DFT results

DD-r²SCANH run on MgBeC in P4/nmm, no. 129 finished: theoretical band gap = 2.5 eV
DFT (r2SCAN) run on CoGa₂ in Fddd, no. 70 finished: interband ε2 (0.5 eV) = 72, interband ε2 (0.75 eV) = 38, interband ε2 (1 eV) = 21, interband ε2 (1.25 eV) = 19, interband ε2 (1.5 eV) = 15, interband ε2 (2 eV) = 11
r²SCAN+rVV10 run on AlInP₂(100) [zincblende (110)]/AgAlO₂(101̄0) finished: work of separation = 1.13 J/m², shortest distance across = 1.81 Å, interface dipole = 0.81 eV
r²SCAN+rVV10 run on a-SiC (atomic ratio Si:C = 34:66, 2.610 g/cm3) (remark: a learned potential made the glass) finished: Cahill-Pohl minimum thermal conductivity at 300 K = 1.6 W/(m K), Cahill-Pohl minimum thermal conductivity at high temperature = 2.5 W/(m K), longitudinal speed of sound = 10.4 km/s, transverse speed of sound = 6.13 km/s
DFT (r2SCAN) run on diamond cubic silicon, complex of substitutional B and substitutional Te finished: lowest energy found relative to the nearest pair (charge +1, 3.85 Å apart) = 0.16 eV, lowest energy found relative to the nearest pair (charge +1, 4.52 Å apart) = 0.33 eV, lowest energy found relative to the nearest pair (charge +1, 5.45 Å apart) = 0.38 eV
r²SCANh run on RbCuSe in P6̄m2, no. 187 finished: theoretical smallest direct gap = 1.178 eV
r²SCAN+rVV10 run on Au(001)–SrMoO₄(112) interface finished: spacing = 1.63 Å
DFT (r2SCAN) run on PdSi/CdSe(0001) contact finished: interface energy = 0.720 J/m²